Simulation summary

Calculations on rhombohedral Mg$_{3}$Rh$_{3}$As (space group No. 166) with r²SCAN yield a shear modulus G of 57.2 GPa, a Young's modulus of elasticity of 149 GPa, a Poisson ratio of 0.30, a mass density of 6.76 g/cm3, a bulk modulus of 122 GPa and an A^U of 0.10. Calculations on tetragonal CaPt$_{3}$Si (space group No. 107) with N12 yield an electronic DOS in a window of about ±0.2 eV centered on the Fermi energy of 0.285 states/eV per atom. With r2SCAN+rVV10, we obtain for the (0001) surface of WSe2 (space group P-6m2) (ending in Se over W, Se, Se, W, Se and Se) an outward displacement of the outermost Se atoms relative to the slab centre of 0.00 Å. With r2SCAN with HSE06 band edges, we obtain for the K vacancy in KZn2BO3Cl2 (space group R32) a no-phonon line energy for electron trapping by the defect in charge state 0 of 4.39 eV, a Franck–Condon shift for electron capture at charge 0 of 1.59 eV, a mean phonon energy of the q → q − 1 electron-capture transition with q = 0 of 53 meV, a classical activation energy for non-radiative electron capture by a centre of charge 0 of 1.24 eV, an emission peak energy for radiative electron capture in charge state 0 of 2.80 eV and an emission linewidth at 300 K for electron capture by the 0 charge state of 0.78 eV. Calculations on monoclinic In$_{4}$BAs$_{3}$Sb$_{2}$ (space group No. 8) with r²SCAN yield an E$_{f}$ of -0.1 eV atom⁻¹. Calculations on monoclinic Li$_{3}$Fe$_{2}$O$_{6}$ (space group No. 12) with r2SCAN+U yield an intraband plasma frequency of 0.26 eV, a root-mean-square Fermi velocity of 0.88 ×10⁵ m/s, a resistivity–mean free path product (ρλ) of 698 ×10⁻¹⁶ Ω m², a minimum plasma frequency of 0.19 eV, a largest principal plasma frequency of 0.30 eV and a resistivity × MFP along the best axis of 533 ×10⁻¹⁶ Ω m². With LDA, we obtain for tetragonal W$_{2}$Pt$_{6}$CuAg$_{3}$ (space group No. 107) (remark: doubtful: it includes the strain energy of another functional's geometry) a mixing energy relative to WPt$_{3}$Cu$_{2}$ and WPt$_{3}$Ag$_{2}$ in the P4/mmm structure of 16.13 meV atom⁻¹. Calculations on orthorhombic Fr$_{2}$CuAgTiSe$_{4}$ (space group No. 21) with TM yield an E$_{f}$ of -0.9 eV atom⁻¹. With WC, we obtain for cubic SrTiIrIn (space group No. 216) (remark: doubtful: it includes the strain energy of another functional's geometry) an E$_{f}$ of -0.1 eV atom⁻¹. With r²SCAN, we obtain for a neutral zirconium vacancy in β-ZrSi (space group No. 63) (Zr-rich) an E$_{form}$ of 3.9 eV. With r2SCAN+rVV10, we obtain for the Pd(001)/LaAlO$_{3}$(10$\bar{1}$0) interface (remark: this method failed a lab check: a work of adhesion's change between two substrates) a work of separation of 1.28 J m-2, a work of adhesion (limited to the metal's work of cohesion) of 1.28 J m-2 and a contact angle (CA) of 113 degrees. Calculations on rhombohedral InGa$_{2}$Al$_{3}$SbP$_{5}$ (space group No. 146) with PBEsol yield an E$_{f}$ of -0.4 eV atom⁻¹. With rev-vdW-DF2, we obtain for trigonal Se (space group P3121) (+2.25% shear strain between [0001] and [1-100]) (remark: without LO-TO splitting) a highest phonon wavenumber at q = 0 (without LO–TO splitting) of 205 cm⁻¹. Experimentally, unstrained Se (trigonal selenium, P3121) has a highest zone-centre phonon of 237 cm⁻¹ (single crystal, A1, Raman). Calculations on monoclinic Al$_{3}$VO$_{6}$ (space group No. 5) with r2SCAN+U yield a volume per atom of 9 Å³ per atom. With HSE06 + SOC, we obtain for the Hg$_{0.0625}$Mg$_{0.9375}$Se$_{0.375}$Te$_{0.625}$/Hg$_{0.125}$Mg$_{0.875}$Te heterojunction grown on Hg$_{0.25}$Mg$_{0.75}$Te(001) a band offset CBM(second layer) − CBM(first layer) of 0.114 eV, a band offset VBM(first layer) − VBM(second layer) of -0.140 eV, a calculated bandgap of the first layer of 2.53 eV and a calculated bandgap of the second layer of 2.50 eV. With r2SCAN+rVV10, we obtain for monoclinic C$_{8}$H$_{12}$N$_{6}$NiO$_{2}$S$_{2}$ (space group No. 14) a per-atom electron population of the occupied Ni(3d) states of 8.2, a band center ε_3d − E$_{VBM}$ of occupied Ni states of -1.49 eV, a per-atom electron population of the occupied C(2p) states of 2.8, a band center ε_2p − E$_{VBM}$ of occupied C states of -5.23 eV, a per-atom electron population of the occupied O(2p) states of 4.9 and a band center ε_2p − E$_{VBM}$ of occupied O states of -3.35 eV.